Calculated properties

a-Zr$_{0.58}$Bi$_{0.19}$Ti$_{0.16}$Hf$_{0.07}$O$_{1.905}$ by r2SCAN+rVV10 (remark: a learned potential made the glass) => average BEC of Bi 4.38 e, average BEC of Hf 4.97 e, average BEC of O -2.63 e, average BEC of Ti 4.73 e, average BEC of Zr 5.29 e